Calculated properties

1. Pt7Ni (No. 225), +1% biaxial strain in the (001) plane: MEAM (force field) wavenumber of the lowest-lying optical phonon at the Brillouin zone centre (negative if imaginary) 79.89 cm-1
2. Ca2Cu3ZnSi4 (No. 115): r²SCAN reflectivity at 450 nm 42 %, reflectivity at 550 nm 46 %, reflectivity at 633 nm 44 %, reflectivity at 650 nm 44 %
3. film of cubic MgO (100) on tetragonal AuI (001): r²SCAN+rVV10 with HSE06 band edges VBM of MgO relative to AuI -1.45 eV, CBM of MgO relative to AuI 3.15 eV
4. AgCd2AlSe4 (No. 121): HSE06 computed Eg (direct) 1.86 eV
5. CaPdF4 (No. 119): HSE06 computed Eg (direct) 4.14 eV, computed band gap including spin-orbit coupling 3.96 eV
6. Hg3BeSe4 (No. 121): r²SCAN+rVV10 (remark: without LO-TO splitting) highest phonon wavenumber at q = 0 (without LO–TO splitting) 453 cm-1
7. Sr5Ca2Sn3N2 (No. 65): r²SCAN interband contribution to ε2 at 0.5 eV 6.4, interband contribution to ε2 at 0.75 eV 4.3, interband contribution to ε2 at 1 eV 5.6, interband contribution to ε2 at 1.25 eV 6.7, interband contribution to ε2 at 1.5 eV 9.5, interband contribution to ε2 at 2 eV 11
8. PtAl2 contact on Ge (001): r²SCAN with HSE06 band edges (remark: this method failed its lab check) barrier height ΦBn 0.63 eV, barrier height ΦBp 0.02 eV